First-principles data

DFT (r2SCAN) predicts that BiScO3 (R3c) has an EFG Vzz (Bi) of -38.3 ×10²¹ V/m², a quadrupole asymmetry parameter for bismuth of 0.00, a Bi quadrupolar coupling constant CQ (absolute value) of 391 MHz, a highest-frequency Bi NQR line of 65.1 MHz, an EFG Vzz (Sc) of 2.31 ×10²¹ V/m² and a quadrupole asymmetry parameter for scandium of 0.00.
DFT (r2SCAN) predicts that Ru2PtGa4 (I4/mmm) has an EFG Vzz (Ru) of 4.88 ×10²¹ V/m², a Ru quadrupolar coupling constant CQ (absolute value) of 54.2 MHz, a highest-frequency Ru NQR line of 16.3 MHz, an EFG Vzz (Ga) of 9.49 ×10²¹ V/m² and a quadrupole asymmetry parameter for gallium of 0.41.
DFT (r2SCAN) gives ThSc2 (R-3m) an EFG Vzz (Th) of -4.55 ×10²¹ V/m², a quadrupole asymmetry parameter for thorium of 0.00, a Th quadrupolar coupling constant CQ (absolute value) of 342 MHz, a highest-frequency Th NQR line of 103 MHz, an EFG Vzz (Sc) of 1.54 ×10²¹ V/m² and a quadrupole asymmetry parameter for scandium of 0.00.
r2SCAN+U+rVV10 predicts that Na3Tl3NiBr8 (R-3m) has an EFG Vzz (Na) of 0.37 ×10²¹ V/m², a quadrupole asymmetry parameter for sodium of 0.37, a Na quadrupolar coupling constant CQ (absolute value) of 0.925 MHz, a highest-frequency Na NQR line of 0.473 MHz, an EFG Vzz (Tl) of -8.99 ×10²¹ V/m² and a quadrupole asymmetry parameter for thallium of 0.60.
DFT (r2SCAN) predicts that LiNd4Ge4 (Pnma) has an EFG Vzz (Li) of -0.06 ×10²¹ V/m², a quadrupole asymmetry parameter for lithium of 0.83, a Li quadrupolar coupling constant CQ (absolute value) of 0.062 MHz and a highest-frequency Li NQR line of 0.035 MHz.
r2SCAN+rVV10 predicts that CsNpSeS (P-3m1) has an EFG Vzz (S) of 0.30 ×10²¹ V/m², a quadrupole asymmetry parameter for sulfur of 0.00, a S quadrupolar coupling constant CQ (absolute value) of 0.507 MHz and a highest-frequency S NQR line of 0.254 MHz.
DFT (r2SCAN) gives Ba5H(BO3)3 (C222_1) an EFG Vzz (H) of 0.074 ×10²¹ V/m², a quadrupole asymmetry parameter for hydrogen of 0.03, a H quadrupolar coupling constant CQ (absolute value) of 0.0051 MHz and a highest-frequency H NQR line of 0.0039 MHz.
DFT (r2SCAN) predicts that Hf4Ta2Ga3C3 (C2/c) has an EFG Vzz (Ta) of 7.44 ×10²¹ V/m², a quadrupole asymmetry parameter for tantalum of 0.30, a Ta quadrupolar coupling constant CQ (absolute value) of 571 MHz and a highest-frequency Ta NQR line of 121 MHz.
r2SCAN+rVV10 gives Tl3Bi2InTe6 (C2/m) an EFG Vzz (In) of 1.04 ×10²¹ V/m² and a quadrupole asymmetry parameter for indium of 0.39.
r2SCAN+U predicts that Sr2FeWO6 (P-1) has an EFG Vzz (W) of -2.01 ×10²¹ V/m² and a quadrupole asymmetry parameter for tungsten of 0.48.
DFT (r2SCAN) predicts that TmRh2Ge2 (I4/mmm) has an EFG Vzz (Rh) of -1.55 ×10²¹ V/m², a quadrupole asymmetry parameter for rhodium of 0.00, an EFG Vzz (Ge) of 2.84 ×10²¹ V/m², a quadrupole asymmetry parameter for germanium of 0.00, a Ge quadrupolar coupling constant CQ (absolute value) of 13.5 MHz and a highest-frequency Ge NQR line of 2.25 MHz.
r2SCAN+rVV10 gives C16H28N6O18P4Zn2 (P-1) an EFG Vzz (Zn) of 1.62 ×10²¹ V/m², a quadrupole asymmetry parameter for zinc of 1, a Zn quadrupolar coupling constant CQ (absolute value) of 4.78 MHz and a highest-frequency Zn NQR line of 1.27 MHz.